{"compound": "C12H12O3S", "space_group": "P-1", "method": "r2SCAN + spin-orbit coupling", "r2SCAN-calculated gap including spin-orbit effects [eV]": 3.34}
{"compound": "Sc2Se5O13", "space_group": "P-1", "method": "r2SCAN + spin-orbit coupling", "r2SCAN-calculated gap including spin-orbit effects [eV]": 3.55}
{"compound": "SrZnAsCl", "space_group": "R-3m", "method": "r2SCAN + spin-orbit coupling", "r2SCAN-calculated gap including spin-orbit effects [eV]": 0.84}
{"compound": "Cs2KAlBi2", "space_group": "Ibam", "method": "r2SCAN + spin-orbit coupling", "r2SCAN-calculated gap including spin-orbit effects [eV]": 0.54}
{"compound": "Ba6BiAs2P", "space_group": "P21/c", "method": "r2SCAN + spin-orbit coupling", "r2SCAN-calculated gap including spin-orbit effects [eV]": 0.83}
{"compound": "RbKLiAs", "space_group": "R3m", "method": "r2SCAN + spin-orbit coupling", "r2SCAN-calculated gap including spin-orbit effects [eV]": 0.57}
{"compound": "Cs5AgAs2", "space_group": "R-3m", "method": "r2SCAN + spin-orbit coupling", "r2SCAN-calculated gap including spin-orbit effects [eV]": 1.18}
{"compound": "Sc2O2Se", "space_group": "Fddd", "method": "r2SCAN + spin-orbit coupling", "r2SCAN-calculated gap including spin-orbit effects [eV]": 2.14}